SCAN gives Br2Cs2K2O (I4/mmm) an effective mass of electrons of 0.39 m_e.

r²SCAN with HSE06 band edges predicts that Na on Ag's site in AgNO3 (R3c) (in equilibrium with the phases into which the crystal would decompose) has a formation energy in the 0 charge state with the Fermi level at the valence band maximum of -0.01 eV.

HSEsol gives the barium gadolinium zinc oxide BaGd2ZnO5 (Pnma) a calculated band gap of 4.5 eV.

r²SCAN+SOC gives holes in Ag2PtF6 (R-3) (remark: The holes are so heavy that they may hop rather than move in bands, which the calculation assumes) a Seebeck coefficient α for a doping density of 1e+18/cm³ at 900 K of 938 uV/K, a Seebeck coefficient α for a doping density of 1e+19/cm³ at 900 K of 740 uV/K, a Seebeck coefficient α for a doping density of 1e+20/cm³ at 900 K of 541 uV/K and a Seebeck coefficient α for a doping density of 1e+21/cm³ at 900 K of 343 uV/K.

HSE gives C13H22B2N2Zn (P-1) a calculated band gap of 5.0 eV.

r²SCAN gives CaCu2Sn2 (C2/m) a perceptual lightness L* of 76, a CIELAB a* of 0.00, a b* coordinate in CIELAB colour space of 0.00 and a C* of 0.00.

GGA-PBEsol predicts that intermetallic HfFe4Al (F-43m) has a lattice parameter a of 6.719 Å.

r²SCAN predicts that the aluminum oxide Al2O3 (Pbca) (temperature: 300 K) has a phonon frequency below which 50% of the heat is carried for a grain size of 100 nm of 183 cm⁻¹ and a phonon frequency below which 90% of the heat is carried for a grain size of 100 nm of 403 cm⁻¹.

r²SCAN+rVV10 predicts that intermetallic Ba2Ni2Ga (R-3m) has a saturation magnetisation μ_0M_s of 0.079 T and a P(E_F) of 1 %.

r²SCAN predicts that Ca2S4Si (Fddd) has a formation energy relative to the convex hull of 54 meV atom⁻¹, an atomization energy per atom of 4.67 eV per atom and a calculated density of 2.32 g/cm³.

GW (G0W0 from HSE06) predicts that ordered InP0.6As0.2Sb0.2 (Cm) (+2.25% equibiaxial strain in (001)) has a calculated band gap of 0.6 eV.

r²SCAN gives intermetallic Sr2AgAl3 (Cm) a Bader partial charge averaged over Sr sites of 1.30 e, a Bader partial charge averaged over Ag sites of -1.27 e and a Bader partial charge averaged over Al sites of -0.45 e.